When cubic lithium sulphide (P = 20 GPa) is calculated with PBE, the calculated smallest direct gap is 5.142 eV.
We ran r2SCAN+rVV10 on Cu3Cl4 (I-42m) and found that its density is 3.89 g/cm³, its cohesive energy is 3.25 eV/atom and its states at Fermi level is 0.793 per eV per atom.
When zinc-blende ZnS (biaxially strained by +2% in the (001) plane) is calculated with PBEsol, the energy relative to the unstrained cell is 4.061 meV/atom and the mean in-plane stress, positive in tension is 1.753 GPa.
When Al2PSb (R3m) is calculated with PET-OMAD-S (machine-learned potential), the formation energy is -0.27 eV per atom.